formula, space group, method, remark, result
K6 S2 Se1, No. 71, DFT (r2SCAN), -, self-trapped hole (STH) binding energy 0.41 eV; self-trapped hole level depth 0.93 eV
H1 In2 K5 N1 Na1 S5, No. 1, DFT (r2SCAN), -, self-trapped hole (STH) binding energy 0.83 eV; self-trapped hole level depth 1.77 eV
H4 O21 Se4 Sm4, No. 1, r2SCAN+rVV10, -, self-trapped hole (STH) binding energy 1.50 eV; self-trapped hole level depth 2.92 eV
calcite-type ScBO3, R-3c, DFT (r2SCAN), -, self-trapped hole (STH) binding energy 0.73 eV; self-trapped hole level depth 1.97 eV
As1 In1 Se1 Zn1, No. 160, DFT (r2SCAN), no self-trapped carrier was found, self-trapped hole (STH) binding energy 0.00 eV